First-principles data

We ran r²SCAN on La2AgGa7 (P-4m2) and found that its imaginary part of the interband dielectric function at 3 eV is 17 and its imaginary part of the interband dielectric function at 5 eV is 7.1.

We ran r²SCAN on a (101)-oriented surface of Ca2CeO4 (Pbam) and found that its surface formation energy is 1.0 J/m^2.

When interstitial H in Zn3InGaO6 (R3m) (in the growth that favours it most) is calculated with r2SCAN with HSE06 band edges, the formation energy at the VBM for charge state +1 is -1.21 eV and the formation energy at the VBM for charge state 0 is 1.55 eV.

We ran HSE06 + spin-orbit coupling on hole carriers in NaNbO2F2 (P21/c) (remark: The holes are so heavy that they may hop rather than move in bands, which the calculation assumes) and found that its Seebeck coefficient α for a doping density of 1e+18/cm³ at 600 K is 818 uV/K, its Seebeck coefficient α for a doping density of 1e+19/cm³ at 600 K is 620 uV/K, its Seebeck coefficient α for a doping density of 1e+20/cm³ at 600 K is 421 uV/K and its Seebeck coefficient α for a doping density of 1e+21/cm³ at 600 K is 220 uV/K.

When Rb2P3N3 (Fmmm) is calculated with PET-OMAD-S (machine-learned potential) (remark: doubtful: the cell and its end members may not have kept one structure), the E_mix (ref. RbN3 and RbP3, both I4/mcm) is 137.7 meV per atom.

When PbMgCrCl6 (Cc) is calculated with r2SCAN+U+rVV10, the modulus of the Cr atomic spin moment with SO coupling is 3.45 Bohr magnetons and the total m_s (with SOC) is 4.00 μB per formula unit.

When glassy (In0.69Ga0.21Al0.1)2O3 is calculated with r2SCAN+rVV10 (remark: a learned potential made the glass), the harmonic specific heat at 100 K is 0.177 J g⁻¹ K⁻¹, the harmonic specific heat at 150 K is 0.256 J g⁻¹ K⁻¹, the harmonic specific heat at 200 K is 0.318 J g⁻¹ K⁻¹, the harmonic specific heat at 250 K is 0.364 J g⁻¹ K⁻¹, the harmonic specific heat at 300 K is 0.398 J g⁻¹ K⁻¹ and the harmonic specific heat at 400 K is 0.440 J g⁻¹ K⁻¹.

We ran r2SCAN+rVV10 on tetragonal In(101) on tetragonal ZrH2(101), coincidence cell 3 and found that its work of separation W_sep is 1.70 J/m^2, its shortest interatomic distance across the interface is 2.75 Å and its contact potential difference (CPD) is 0.0854 eV.

We ran HSE on ordered Hf0.5Zr1.5Pd (P4mm) and found that its softest optical mode frequency at q = 0 (negative if unstable) is 65.39 cm^-1.

When Ag2Si3 (P63/mmc) (constrained to the Ag2Ge3 lattice) is calculated with GGA-PBEsol, the mean NN distance is 2.602 Å and the average distance from the Si site to its first coordination shell is 2.712 Å.

We ran r2SCAN+rVV10 with HSE06 band edges on a Bi2Te3/PtS2 van der Waals heterostructure (remark: this method failed a lab check: barrier for holes) and found that its valence band lineup (PtS2 measured from Bi2Te3) is -1.14 eV.

We ran HSE on a (110)-oriented surface of Ba4GeSiS8 (Pmc21) (outermost layer 2 Ba, subsurface S, from the bulk band edges) and found that its VBM depth below vacuum is 5.3 eV.

We ran r²SCAN on ordered Sc2Se0.5S2.5 (C2/m) and found that its Sc RMS displacement per axis at 298 K is 0.091 Å, its Se RMS displacement per axis at 298 K is 0.079 Å and its S RMS displacement per axis at 298 K is 0.095 Å.

When TiPdAu4 (P21/m) is calculated with r²SCAN, the DOS at E_F is 0.51 per eV per atom.

When the point defect Na_Si in D03 trimanganese silicide (on 1 of 8 sublattice sites) is calculated with r²SCAN, the lattice constant a is 5.944 Å, the mean dopant–neighbour distance over the 8 closest atoms is 2.708 Å and the change in average atomic volume is 21.52 %.

When K2Li2TiS4 (P42/mcm) is calculated with r²SCAN, the closest Ti–S contact distance is 2.26 Å, the closest Li–S contact distance is 2.44 Å and the closest K–S contact distance is 3.41 Å.